Computed values

Crystal	Space group	Functional	Result
Cr5Te8	P-3m1	GGA-PBE	unit cell volume (13 atoms) 330.9 Å³
Mo2SSe3	P3m1	rev-vdW-DF2	unit cell volume 120.5 Å³; number of formula units Z 1; volume per atom 20.08 Å³
marcasite-type NiSb2	-	GGA-PBE	unit cell volume 129.5 Å³; number of formula units Z 2; volume per atom 21.59 Å³
GeSb2Te4	R-3m	SevenNet-l3i5 (machine-learned potential)	unit cell volume (hexagonal axes) 643.2 Å³; number of atoms in the cell 21
K3SmO3	Imma	r²SCAN	unit cell volume 584.6 Å³; number of atoms in the cell 28
Ba2ZnWO6	Fm-3m	r2SCANh	unit cell volume 533.2 Å³; number of formula units Z 4
AuBiF4	Cmmm	PET-MAD-S 1.6+D3(BJ) (machine-learned potential)	unit cell volume (Z = 2) 226.1 Å³; volume per atom 18.84 Å³
Na7US6	R3	r²SCAN	unit cell volume (hexagonal axes) 1008 Å³; number of formula units Z 3; volume per atom 24.00 Å³